Computed values

r2SCAN + spin-orbit coupling run on Ga₆Ba₅O₁₄ [Cmc2₁, orthorhombic] finished: valence spin splitting = 21 meV, valence spin splitting coefficient α = 0.12 eV Å, conduction spin splitting = 0.00 meV
r2SCAN + spin-orbit coupling run on C₇H₁₀N₆O₈S [P-1, triclinic] finished: valence spin splitting = 0.00 meV, valence spin splitting coefficient α = 0.00 eV Å, conduction spin splitting = 0.00 meV, conduction spin splitting coefficient α = 0.00 eV Å
r2SCAN + spin-orbit coupling run on Cs₂SeHI [P2₁/m, monoclinic] finished: valence spin splitting = 0.00 meV, valence spin splitting coefficient α = 0.00 eV Å, conduction spin splitting = 0.00 meV, conduction spin splitting coefficient α = 0.00 eV Å
r2SCAN + spin-orbit coupling run on AlN₂H₆F₃ [C2/m, monoclinic] finished: valence spin splitting = 0.00 meV, valence spin splitting coefficient α = 0.00 eV Å, conduction spin splitting = 0.00 meV, conduction spin splitting coefficient α = 0.00 eV Å
r2SCAN + spin-orbit coupling run on CdAg₂GeTe₃Se [Cm, monoclinic] finished: valence spin splitting = 120 meV, valence spin splitting coefficient α = 3.1 eV Å, conduction spin splitting = 70 meV, conduction spin splitting coefficient α = 2.0 eV Å
r2SCAN + spin-orbit coupling run on SnLiCsS₂ [C2/m, monoclinic] finished: valence spin splitting = 0.00 meV, valence spin splitting coefficient α = 0.00 eV Å, conduction spin splitting = 0.00 meV, conduction spin splitting coefficient α = 0.00 eV Å
r2SCAN + spin-orbit coupling run on LiNb₃O₈ (lithium triniobate) [Cmcm, orthorhombic] finished: valence spin splitting = 0.00 meV, valence spin splitting coefficient α = 0.00 eV Å, conduction spin splitting = 0.00 meV, conduction spin splitting coefficient α = 0.00 eV Å
r2SCAN + spin-orbit coupling run on BaTlTeBr [R-3m, rhombohedral] finished: valence spin splitting = 0.00 meV, valence spin splitting coefficient α = 0.00 eV Å, conduction spin splitting = 0.00 meV, conduction spin splitting coefficient α = 0.00 eV Å
r2SCAN + spin-orbit coupling run on CaZnZr2N4 [Cmcm] finished: valence spin splitting = 0.00 meV, valence spin splitting coefficient α = 0.00 eV Å, conduction spin splitting = 0.00 meV, conduction spin splitting coefficient α = 0.00 eV Å
r2SCAN + spin-orbit coupling run on NaSnBr₃ (sodium tin bromide) [Cmc2₁, orthorhombic] finished: valence spin splitting = 42 meV, conduction spin splitting = 19 meV, conduction spin splitting coefficient α = 0.17 eV Å
r2SCAN + spin-orbit coupling run on CaHgS₂O₈ [P-3m1, trigonal] finished: valence spin splitting = 0.00 meV, valence spin splitting coefficient α = 0.00 eV Å, conduction spin splitting = 0.00 meV, conduction spin splitting coefficient α = 0.00 eV Å
r2SCAN + spin-orbit coupling run on monoclinic zinc metasilicate pyroxene finished: valence spin splitting = 0.00 meV, valence spin splitting coefficient α = 0.00 eV Å, conduction spin splitting = 0.00 meV, conduction spin splitting coefficient α = 0.00 eV Å
r2SCAN + spin-orbit coupling run on CdLiRbCl₄ [P2₁/m, monoclinic] finished: valence spin splitting = 0.00 meV, valence spin splitting coefficient α = 0.00 eV Å, conduction spin splitting = 0.00 meV, conduction spin splitting coefficient α = 0.00 eV Å
r2SCAN + spin-orbit coupling run on UPbCa₂S₆ [R3, rhombohedral] finished: valence spin splitting = 12 meV, valence spin splitting coefficient α = 0.30 eV Å, conduction spin splitting = 56 meV, conduction spin splitting coefficient α = 0.25 eV Å
r2SCAN + spin-orbit coupling run on MoZrMgO₆ [P4₂nm, tetragonal] finished: valence spin splitting = 0.00 meV, conduction spin splitting = 0.00 meV
r2SCAN + spin-orbit coupling run on Ag₂SrGeS₄ [I222, orthorhombic] finished: valence spin splitting = 0.00 meV, valence spin splitting coefficient α = 0.06 eV Å, conduction spin splitting = 0.00 meV